Calculated properties

SnB4O7 [Pmn21], Be on B's site, site 4b at 0.25 0.82 0.91 / r2SCAN with HSE06 band edges (remark: further charges may be stable) / emission bandwidth at room temperature for electron capture by a center of charge 0 0.76 eV
WO3 [P21/c], interstitial Ru / DD-RSH-CAM / emission linewidth at room temperature for hole capture by the +3 charge state 0.73 eV
rhombohedral Li7TaO6 [R3], Mg on the Li site, 3a (0, 0, 0) / r2SCAN with HSE06 band edges (remark: further charges may be stable) / emission linewidth at room temperature for hole capture by the 0 charge state 0.76 eV
CuAu-ordered CuInS2 [P-4m2], In on S's site / r2SCAN with HSE06 band edges / emission linewidth at room temperature for hole capture by the 0 charge state 0.23 eV
berndtite (stannic sulfide) [P-3m1], Sn interstitial / r2SCAN+rVV10 with HSE06 band edges (remark: further charges may be stable) / emission bandwidth at room temperature for electron capture by a center of charge +3 0.24 eV
tetragonal NaZnP [P4/nmm], Fe on the Zn site / r2SCAN with HSE06 band edges / emission linewidth at room temperature for hole capture by the -1 charge state 0.32 eV
monoclinic lanthanum dititanate (La2Ti2O7) [P21], Ti on the La site, 2a (0.35, 0.54, 0.89) / HSE06 (remark: further charges may be stable) / emission linewidth at room temperature for hole capture by the 0 charge state 0.79 eV
GaAlN2 [Pmc21], N on Al's site / r2SCAN with HSE06 band edges / emission linewidth at room temperature for hole capture by the 0 charge state 0.49 eV
rhombohedral Ag2Ta4O11 [R-3c], Ag interstitial / r2SCAN with HSE06 band edges / emission bandwidth at room temperature for electron capture by a center of charge +2 0.43 eV
monoclinic dialuminum triselenide (Al2Se3) [Cc], Al interstitial / r2SCAN with HSE06 band edges (remark: further charges may be stable) / emission linewidth at room temperature for hole capture by the +2 charge state 0.50 eV
cubic cerium(IV) oxide, Mo interstitial defect / DD-RSH-CAM / emission bandwidth at room temperature for electron capture by a center of charge +3 0.44 eV
HfSiO4 [I41/amd], Hf vacancy / r2SCAN with HSE06 band edges / emission bandwidth at room temperature for electron capture by a center of charge -3 0.83 eV
orthorhombic Sb2Se3 [Pnma], Sb vacancy, site 4c at 0.03 0.25 0.17 / r2SCAN+rVV10 with HSE06 band edges (remark: further charges may be stable) / emission linewidth at room temperature for hole capture by the 0 charge state 0.41 eV
tetragonal Rb5LiO2Te [P4/mmm], Rb vacancy, 1a (0, 0, 0) / r2SCAN+rVV10 with HSE06 band edges (remark: further charges may be stable) / emission bandwidth at room temperature for electron capture by a center of charge 0 0.39 eV
cubic Zn4P6N12S [I-43m], S interstitial / r2SCAN with HSE06 band edges / emission linewidth at room temperature for hole capture by the -1 charge state 0.68 eV
monoclinic BaGa2Si2O8 [C2/c], Cr on the Ga site, 8f site at (0.13, 0.43, 0.89) / r2SCAN with HSE06 band edges / emission linewidth at room temperature for hole capture by the 0 charge state 0.87 eV